{"compound": "Li2Fe3F8", "space_group": "P-1", "method": "r2SCAN+U", "net moment per formula unit [μB]": 4.00}
{"compound": "TiV3O9", "space_group": "C2/m", "method": "r2SCAN+U", "remark": "the magnetic order is undecided", "net moment per formula unit [μB]": 1.00}
{"compound": "Cs2CoP2", "space_group": "Cmcm", "method": "PBE", "remark": "other calculations of this phase find no net moment", "net moment per formula unit [μB]": 1.0}
{"compound": "Tl4SnSe2S2", "space_group": "Cc", "method": "r2SCAN+rVV10", "net moment per formula unit [μB]": 0.00}
{"compound": "Bi3TeBr7", "space_group": "P3m1", "method": "HSE06+D3", "net moment per formula unit [μB]": 0.00}
{"compound": "MgMn2Se2Te", "space_group": "Imm2", "method": "r2SCAN+rVV10", "remark": "not the ground state", "net moment per formula unit [μB]": 10.00}
{"compound": "Rb2LiFeF6", "space_group": "P-3m1", "method": "r2SCAN+U", "net moment per formula unit [μB]": 0.00}
{"compound": "KMnSe2O8", "space_group": "P-1", "method": "r2SCAN", "remark": "other calculations of this phase find no net moment", "net moment per formula unit [μB]": 4.00}
{"compound": "Bi2Sn2Se5", "space_group": "P-3m1", "method": "r2SCAN+rVV10", "net moment per formula unit [μB]": 0.00}
{"compound": "HfZrIr2Co2In2", "space_group": "P-4m2", "method": "HSE03", "remark": "another spin order may be lower", "net moment per formula unit [μB]": 2.04}
{"compound": "ScAl13As14", "space_group": "R3", "method": "r2SCAN+rVV10", "net moment per formula unit [μB]": 0.00}
{"compound": "AgMnTeO6", "space_group": "C2", "method": "PBE", "net moment per formula unit [μB]": 2.03}
{"compound": "ThPt2CdBi2", "space_group": "I-42d", "method": "r2SCAN+rVV10", "net moment per formula unit [μB]": 0.00}
{"compound": "Mg2TaN3", "space_group": "C2/m", "method": "HSE06", "net moment per formula unit [μB]": 0.00}
{"compound": "Ag2HgSnTeSe3", "space_group": "Cm", "method": "HSE06+D3", "net moment per formula unit [μB]": 0.00}
{"compound": "Ba4ZnScOsMoO12", "space_group": "P4/mmm", "method": "r2SCAN+U+rVV10", "net moment per formula unit [μB]": 0.00}
{"compound": "Rb3MoN3", "space_group": "Cmcm", "method": "r2SCAN", "net moment per formula unit [μB]": 2.00}
{"compound": "Mg4SnGeS6", "space_group": "P-3m1", "method": "HSE06+D3", "net moment per formula unit [μB]": 0.00}
{"compound": "MgPdPb", "space_group": "F-43m", "method": "r2SCAN", "net moment per formula unit [μB]": 0.00}
{"compound": "Fe2P2O7", "space_group": "C2/m", "method": "GAM", "remark": "other calculations of this phase find no net moment", "net moment per formula unit [μB]": 8.00}
{"compound": "YAl3S6", "space_group": "P-31c", "method": "r2SCAN", "net moment per formula unit [μB]": 0.00}
{"compound": "Zn2PtO4", "space_group": "Cmm2", "method": "HSE06", "net moment per formula unit [μB]": 0.00}
{"compound": "Rb2Pd3Se4", "space_group": "Fddd", "method": "r2SCAN+rVV10", "net moment per formula unit [μB]": 0.00}
{"compound": "RuTaO4", "space_group": "C2/m", "method": "r2SCAN", "remark": "the magnetic order is undecided", "net moment per formula unit [μB]": 0.00}
{"compound": "Co2Cu", "space_group": "P-3m1", "method": "PBE", "remark": "other calculations of this phase find no net moment", "net moment per formula unit [μB]": 3.26}
{"compound": "MnSeO4F", "space_group": "Pnma", "method": "PBE+U", "net moment per formula unit [μB]": 0.00}
{"compound": "Rb2Na4Ba6Sr3Te12", "space_group": "P4/mmm", "method": "vdW-DF-cx", "net moment per formula unit [μB]": 0.00}
{"compound": "layered Li2MnO3", "space_group": "C2/m", "method": "mBJ", "net moment per formula unit [μB]": 0.00}
{"compound": "Mg4As2O", "space_group": "Pnma", "method": "r2SCAN+rVV10", "net moment per formula unit [μB]": 0.00}
{"compound": "Mn5Ga", "space_group": "Cmmm", "method": "WC", "remark": "other calculations of this phase find no net moment", "net moment per formula unit [μB]": 3.37}
{"compound": "Ca2OsH6", "space_group": "Fm-3m", "method": "r2SCAN", "net moment per formula unit [μB]": 0.00}
{"compound": "Fe4ZnGaN2", "space_group": "P-6m2", "method": "LDA+SOC", "remark": "another spin order may be lower", "net moment per formula unit [μB]": 3.56}